DFT results

## La5AuAl19 [I4mm]
DFT-r2SCAN results
shear modulus: 34.0 GPa
Young's modulus: 88.8 GPa
Poisson ratio: 0.31
density: 4.41 g/cm³
hydrostatic bulk modulus: 76.4 GPa
universal anisotropy index: 0.22

## Ti₂Co₂NiCuZnIn [P4/nmm]
DFT-r2SCAN results
density: 8.01 g/cm³
energy above competing phases: 13 meV/atom
cohesive energy: 4.20 eV/atom
states at Fermi level: 0.47 per eV per atom

## BaCu₂SiSeS₃ [P1]
DFT-r2SCAN results
remark: signs depend on the cell's orientation
second-harmonic coefficient (d12): 3.67 pm/V
second-harmonic coefficient (d14): -0.92 pm/V
second-harmonic coefficient (d33): -0.42 pm/V
second-harmonic coefficient (d32): 0.17 pm/V

## Tl₂InVCl₆ [P-1]
r2SCAN+U+rVV10 results
electrons per atom (filled shells, Tl 6s): 1.9
band centre from the valence band top (filled shells, Tl 6s): -3.84 eV
electrons per atom (filled shells, Tl 6p): 0.7
electrons per atom (filled shells, In 5s): 1.8
band centre from the valence band top (filled shells, In 5s): -2.00 eV
electrons per atom (filled shells, In 5p): 0.8

## fluorite cadmium(II) fluoride [Fm-3m], n-type conduction
r2SCAN + spin-orbit coupling results
Seebeck coefficient at 600 K (doping 1e+18 per cm³): -467 μV/K
Seebeck coefficient at 600 K (doping 1e+19 per cm³): -273 μV/K
Seebeck coefficient at 600 K (doping 1e+20 per cm³): -106 μV/K

## MgNiGa₂ [Cmcm]
DFT-r2SCAN results
plasma energy: 6.0 eV
root mean square Fermi speed: 0.80 ×10⁶ m/s
states of both spins at Fermi level: 0.33 per eV per atom
electron phonon coupling lambda: 0.34
transport electron phonon coupling: 0.34
phonon energy below which half of the transport coupling lies: 17 meV

## Sc3CoIn2 [P4/mmm], +2.4% biaxial strain in the (110) plane
DFT-PBEsol results
lowest optical phonon at the zone centre (negative if imaginary): 65.95 cm⁻¹

## CsYTe₄(0 0 1) surface [I4/mcm]
r2SCAN+rVV10 results
surface ionization energy: 1.13 eV